DFT results

Ca2Cr2O7 (space group No. 2) was studied in r2SCAN+U, where its C45 equals -4.7 GPa, its C46 equals -8.4 GPa and its C56 equals -2.2 GPa. Within PBEsol, AgNi2VS4 (space group No. 111) (+1.2% strain applied along the [110] axis) is found to have a lowest ω_opt(Γ) (< 0 if imaginary) of 63.46 cm⁻¹. Al2TeSe4 (space group No. 87) (-1% biaxial strain parallel to (001)) was studied in LDA, where its volume per atom equals 23.7 Å3/atom. Within r2SCAN+rVV10, AlS (space group R3m) is found to have a volume per atom of 21.8 Å3/atom. Within r2SCAN, CrCo2ZnC (space group No. 123) is found to have an EFG Vzz (C) of -0.67 ×10²¹ V/m² and a C quadrupolar asymmetry parameter ηQ of 0.00. TlHg2InF8 (space group P-1) was studied in r2SCAN with spin–orbit coupling, where its band gap Eg including spin-orbit coupling (r2SCAN) equals 2.01 eV. NbMn2Ni9 (space group P4/mmm) was studied in r2SCAN, where its D_calc equals 8.78 g/cm3, its formation energy ΔEcp relative to the most competing phases equals 15 meV/atom, its E_coh per atom equals 4.78 eV per atom and its D(EF) equals 0.52 per eV per atom. A P-on-As substitution (P_As) in LaAs2 (space group No. 14) (Wyckoff site 4e at 0.46, 0.15, 0.67, growth conditions giving the lowest defect formation energy) was studied in r2SCAN+rVV10 with HSE06 band edges, where its energy of formation for net charge 0 with the electron chemical potential at the VBM equals 0.09 eV and its energy of formation for net charge -2 with the electron chemical potential at the VBM equals 1.87 eV. LaVN3 (space group No. 1) was studied in r2SCAN, where its effective hole mass 20° away from the [111] direction equals 0.57 m_e, its effective hole mass 6° away from the [1−11] direction equals 1.4 m_e and its effective hole mass 23° away from the [1−1−1] direction equals 2.6 m_e. Within rVV10, C5H10N2Te2 (space group No. 15) (under 6 GPa pressure) is found to have a reciprocal of the direction-averaged inverse hole effective mass of 0.764 m_e. Within r2SCAN, CuPtIrS4 (space group No. 74) is found to have a mean Cu Bader volume of 14.7 Å3, a mean Pt Bader volume of 15.6 Å3, a mean Ir Bader volume of 15.3 Å3 and a mean S Bader volume of 19.1 Å3. Within HSE06, Ba4AuO (space group No. 11) is found to have a calculated energy gap of 0.00 eV. AlTa3O6 (space group No. 182) (temperature: 300) was studied in Boltzmann equation in r2SCAN, where its average lattice thermal conductivity at 300 K from the Boltzmann transport equation with r2SCAN equals 27.10 W m-1 K-1, its lowest principal lattice thermal conductivity at 300 K from the phonon Boltzmann equation with r2SCAN force constants equals 12.01 W m-1 K-1, its κL,max/κL,min at 300 K (r2SCAN, BTE) equals 2.88, its average relative linewidth ⟨Γ/ω⟩ at 300 K from the r2SCAN phonon Boltzmann equation equals 0.74 % and its relative coherence contribution to the lattice thermal conductivity at 300 K (BTE, r2SCAN) equals 1.10 %. Within r2SCAN with HSE06 band edges, a F-on-S substitution (F_S) in antifluorite Na2S (at the defect's most favorable μ limit) is found to have an energy of formation for net charge +1 with the electron chemical potential at the VBM of -1.56 eV, an energy of formation for net charge 0 with the electron chemical potential at the VBM of 1.37 eV and an energy of formation for net charge -1 with the electron chemical potential at the VBM of 5.02 eV. NaCl-type YbP was studied in r2SCAN, where its mean Yb Bader volume equals 15.1 Å3 and its mean P Bader volume equals 29.0 Å3. As measured, CaTiSiO5 (sphene) has a formation enthalpy of -2603.3 kJ/mol (298 K). titanite (CaTiSiO5) (space group No. 15) was studied in vdW-DF3-opt2, where its ΔHf equals -3.26 eV per atom. Within r2SCAN+rVV10, a rock-salt HoAs (100)/orthorhombic InI (111) junction (remark: this method failed a lab check: work of separation) is found to have an ideal work of separation (W_sep) of 0.65 J/m^2. HfZrNb4 (space group F-43m) was studied in r2SCAN, where its unscreened free-electron (Drude) plasma energy equals 4.48 eV, its lowest bulk plasmon energy equals 12.42 eV, its fraction of incident sunlight absorbed by an opaque specimen equals 35 %, its luminous transmittance T_lum for a 10 nm thin film equals 12 % and its mean imaginary dielectric constant ε₂ due to interband transitions at wavelengths of 800 to 2500 nm equals 41. Within r2SCAN with HSE06 band edges, a N-on-O substitution (N_O) in YP5O14 (space group No. 15) (Wyckoff position 8f (0.24, 0.24, 0.64)) (remark: further charges may be stable) is found to have a spectral width of the emission at T = 300 K (e⁻ capture, initial q = 0) of 0.82 eV. Within r2SCAN+rVV10 with HSE06 band edges, antisite Sb on the Al sublattice (Sb_Al) in GaAl2Sb3 (space group No. 9) (Wyckoff site 4a, (x, y, z) = (0.0, 0.42, 1.0), atomic chemical potentials minimizing the defect formation energy) is found to have a formation energy with the Fermi level at midgap of 1.72 eV. Zr3ON (space group R-3) was studied in r2SCAN, where its modulus of elasticity in shear equals 111 GPa, its elastic modulus (E) equals 281 GPa, its Poisson's ratio equals 0.26, its D_calc equals 6.99 g/cm3, its B equals 194 GPa and its A^U equals 0.06. Within LDA, Zr5Al2 (space group No. 12) (under 6 GPa pressure) is found to have an electronic density of states near the Fermi level (within about 0.2 eV) of 0.890 states/eV per atom. YCu2O4 (space group No. 15) was studied in r2SCAN+U, where its maximum altermagnetic splitting ΔE_max equals 0.15 eV, its average altermagnetic spin splitting equals 0.032 eV and its energy of the lowest non-altermagnetic order relative to the lowest altermagnetic order equals 1.5 meV per magnetic atom. Within r2SCAN, a (10-10)-oriented Zr2TlC MAX phase surface (Tl (out of Zr2Tl) termination above 2 Zr (out of Zr2Tl) and 2 C) is found to have a directionally averaged tensile surface stress of 1.7 N/m. Within r2SCAN, δ1-LiZnPO4 is found to have an electron mass parallel to the b-axis of 0.54 m_e, an effective electron mass in the c direction of 0.54 m_e and an electron effective mass along a of 0.54 m_e. Within PBEsol, Ga15NiSb16 (space group No. 217) (remark: doubtful: the moment doesn't fit the electron count, so bands are partly filled on this k-mesh) is found to have a maximum site-projected spin moment of 0.616 Bohr magnetons. a (001)-oriented FeHP2O7 surface (space group No. 14) (H termination above Fe) was studied in r2SCAN+U, where its atom-projected moment m of the Fe atoms closest to the surface equals 3.83 Bohr magnetons. Within r2SCAN, AgGaSeS (space group No. 9) is found to have a ΔHf of -0.58 eV per atom. Within HSE06, Sr4Ni3O9 (space group P321) is found to have a calculated direct band gap of 2.85 eV. GaP0.4375Sb0.5625/AlP0.375Sb0.625 on InP(110) was studied in HSE06 with spin–orbit coupling, where its conduction band step from GaP0.4375Sb0.5625 to AlP0.375Sb0.625 equals 0.0671 eV, its valence band step from AlP0.375Sb0.625 to GaP0.4375Sb0.5625 equals 0.392 eV, its calculated band gap Eg of GaP0.4375Sb0.5625 equals 0.915 eV and its calculated band gap Eg of AlP0.375Sb0.625 equals 1.37 eV. C13H11BrO2S (space group No. 2) was studied in r2SCAN+rVV10, where its electron effective mass m* equals 4.50 m_e. YTeCl (space group Pmmn) was studied in r2SCAN+rVV10, where its hull distance equals 44 meV/atom, its E_coh per atom equals 4.81 eV per atom, its D_calc equals 4.24 g/cm3 and its SOC-corrected formation energy equals -2.089 eV per atom.